Computed values

| compound | symmetry | functional | conventional cell volume [Å³] | number of formula units Z |
|---|---|---|---|---|
| AlIn2P2As | I-4m2, #119 | DFT-PBE | 303.2 | 2 |